DFT results

Q: What does rev-vdW-DF2 give for Sn3Bi6Te11Se (space group Cm, monoclinic)?
A: The volume of the unit cell is 1411 Å³ and the number of formula units Z is 2.

Q: What does PBE+U give for MnGaAlO4 (space group Imma, orthorhombic)?
A: The volume of the unit cell is 298.8 Å³ and the number of atoms in the cell is 28.

Q: What does optB88-vdW give for MgSe (space group P4_2/mnm, tetragonal)?
A: The volume of the unit cell is 221.0 Å³ and the number of formula units Z is 4.

Q: What does DFT-LDA give for Cd3STe2 (space group Imm2, orthorhombic)?
A: The volume of the unit cell is 358.0 Å³ and the number of formula units Z is 2.

Task: estimate the WC result for B2 IrAl (space group Pm-3m, cubic).
Answer: volume of the unit cell 26.94 Å³ and number of formula units Z 1

Q: What does r²SCAN give for CsAlF4 (space group P-62m, hexagonal)?
A: The volume of the unit cell is 288.5 Å³ and the number of atoms in the cell is 18.

Q: What does r²SCAN give for Ca2HgO2Cl2 (space group C2/m, monoclinic)?
A: The volume of the unit cell is 278.8 Å³, the number of formula units Z is 2 and the volume per atom is 19.91 Å³.

Q: What does PET-OMat-S (machine-learned potential) give for Zr3Ti3Sn2Pb (space group P-62m)?
A: The volume of the unit cell (Z = 1) is 192.2 Å³.

Q: What does GGA-PBEsol give for TaSi2 (space group Fddd)?
A: The volume of the unit cell is 344.7 Å³, the number of atoms in the cell is 24 and the volume per atom is 14.36 Å³.

Q: What does HSE give for ZrHfAlC (space group P-3m1)?
A: The volume of the unit cell (8 atoms) is 135.3 Å³.

Task: estimate the HSE result for Sn5S2Se3 (space group Immm, orthorhombic).
Answer: volume of the unit cell 522.3 Å³, number of formula units Z 2 and volume per atom 26.12 Å³

Task: estimate the r²SCAN0 result for Pb2NbO2(SeO3)2Cl (space group P2_1, monoclinic).
Answer: volume of the unit cell (28 atoms) 465.4 Å³

Task: estimate the rVV10 result for Sb2Se3 (space group P-3m1, trigonal).
Answer: volume of the unit cell 144.4 Å³ and number of formula units Z 1

Q: What does r²SCAN give for RuOF2 (space group Cc, monoclinic)?
A: The volume of the unit cell is 190.2 Å³ and the number of formula units Z is 4.

Q: What does r²SCAN give for Ti3Sn2O8 (space group R32, rhombohedral)?
A: The volume of the unit cell (hexagonal axes) is 627.1 Å³ and the number of atoms in the cell is 39.

Task: estimate the PET-MAD-S 1.6 (machine-learned potential) result for Ta2NbSb (space group P4_2/mmc, tetragonal).
Answer: volume of the unit cell (8 atoms) 146.6 Å³

Q: What does r²SCAN give for Sc6Rh5Ge (space group Immm, orthorhombic)?
A: The volume of the unit cell is 406.5 Å³, the number of formula units Z is 2 and the volume per atom is 16.94 Å³.

Q: What does LAK give for Mg2Si (space group Fm-3m, cubic)?
A: The volume of the unit cell is 251.8 Å³ and the number of atoms in the cell is 12.

Q: What does r²SCAN+D4 give for SbP3 (space group R3, rhombohedral)?
A: The volume of the unit cell (hexagonal axes) is 271.3 Å³ and the number of atoms in the cell is 12.

Q: What does r²SCAN give for Pd (space group Fm-3m)?
A: The volume of the unit cell (4 atoms) is 59.58 Å³.

Q: What does PET-MAD-S 1.6 (machine-learned potential) give for Ti2VCN2 (space group P-3m1, trigonal)?
A: The volume of the unit cell is 56.64 Å³ and the number of atoms in the cell is 6.

Task: estimate the MACE-MPA-0 (machine-learned potential) result for ordered Ca4Sn0.5Ge0.5P (space group I4/mmm, tetragonal).
Answer: volume of the unit cell 718.2 Å³ and number of atoms in the cell 24

Task: estimate the GGA-PBEsol result for CaAgZnSi2 (space group I-4m2, tetragonal).
Answer: volume of the unit cell 179.4 Å³ and number of formula units Z 2

Task: estimate the optB88-vdW result for Cs2W3O9(TeO3) (space group P6_3, hexagonal).
Answer: volume of the unit cell 585.4 Å³ and number of atoms in the cell 36